Calculated properties

formula, symmetry, functional, g(E_F) [per eV per atom]
SrPd3Si2, P6/mmm, r²SCAN, 0.50
Mn4Ni15Si, P4/mmm, r²SCAN, 0.46
Ti2W5, R-3m, r²SCAN, 0.77
YIr4In, F-43m, r²SCAN, 0.96
CaGe, Cmcm, r²SCAN, 0.39
ZrAuAl2, Cmcm, r²SCAN, 0.58
CaMg14Al, Amm2, r²SCAN, 0.44
K2PuHfS4, P2/m, r²SCAN, 0.38
SrRh2Ga3, Cmcm, r²SCAN, 0.36
Dy2Ni12P7, P-6, r²SCAN, 0.47
La4CoAl, F-43m, r²SCAN, 1.01
MnCuZn4, P4/mmm, r²SCAN, 0.31
W3Si4, I4/mmm, r²SCAN, 0.15
Sc3MgAl12, P4/mmm, r²SCAN, 0.33
Sc2NiAs, Amm2, r²SCAN, 0.44
Pd2Au2Zn7, C2/m, r²SCAN, 0.26